Computed values

## PbSiGe<sub>2</sub> [Amm2]
WC results
unit cell volume (Z = 4): 426.3 Å³